First-principles data

Compound  Symmetry  Functional  Result
Ba3ScS4Br  I4/mcm  GGA-PBE  unit cell volume 1058 Å³; number of formula units Z 4
PuHI2  R3m  r2SCAN+rVV10  unit-cell volume (hexagonal axes) 333.1 Å³; number of formula units Z 3; volume per atom 27.76 Å³
FeH10C8O12  P-1  r2SCAN+U+rVV10  cell volume 279.3 Å³; number of formula units Z 1
Al2Zn3N4  C2/c  r²SCAN  volume of the conventional unit cell (Z = 4) 497.4 Å³
Sn3Mg3Cs2O10  C2/m  r²SCAN  unit cell volume 549.0 Å³; number of formula units Z 2; volume per atom 15.25 Å³
V2Nb2C3  C2/m  r²SCAN  cell volume 159.6 Å³; number of atoms in the cell 14
Be3CuS4  P-4m2  r2SCAN+rVV10  volume of the unit cell (Z = 1) 119.8 Å³
BeClF  P41  r2SCANh  unit cell volume 210.6 Å³; number of formula units Z 4; volume per atom 17.55 Å³
SrMgCu2Si2  P-3m1  r²SCAN  unit-cell volume 109.5 Å³; number of atoms in the cell 6; volume per atom 18.25 Å³
Ga3ZnMgAg2NaS8  P2  r²SCAN  unit cell volume (Z = 1) 349.6 Å³; volume per atom 21.85 Å³
Al2InP3  Cc  HSE06+D3  volume of the unit cell 511.7 Å³; number of atoms in the cell 24
Ti3HfBa4O12  R3m  r²SCAN  conventional cell volume (hexagonal axes) 805.2 Å³; number of formula units Z 3